Calculated properties

compound	symmetry	functional	result
α-Zn₃P₂	-	DFT-PBE	volume of the conventional unit cell 751.4 Å³; number of atoms in the cell 40
Ni₃Co₄FeMg₁₈	Cm, monoclinic	DFT-PBE	volume of the conventional unit cell (52 atoms) 923.0 Å³
CoMnSr₂O₆	Fm3̄m, cubic	DFT-PBE	volume of the conventional unit cell (Z = 4) 455.4 Å³
Ce₄C₂I₂Br₃	C2/m, monoclinic	r2SCAN+rVV10	volume of the conventional unit cell (22 atoms) 638.0 Å³; volume per atom 29.00 Å³
FeAuSi2	P2/c	DFT (r2SCAN)	volume of the conventional unit cell (80 atoms) 1094 Å³; volume per atom 13.68 Å³
Pr₂O₂Te	I4/mmm, tetragonal	DFT (r2SCAN)	volume of the conventional unit cell 219.3 Å³; number of formula units Z 2
Cu₂BaS₄	I4₁/a, tetragonal	MACE-MPA-0 (machine-learned potential)	volume of the conventional unit cell 657.2 Å³; number of formula units Z 4
KRbGe₂H₆	Pm, monoclinic	DFT-PBEsol	volume of the conventional unit cell 169.6 Å³; number of formula units Z 1